Computed values

Compound & Method & Efficiency η of a metalens zone (λ = 365 nm) [%] \\
\hline
wurtzite LiBr & Meep, on r²SCAN+rVV10 with the gap of HSE06 & 30.7 \\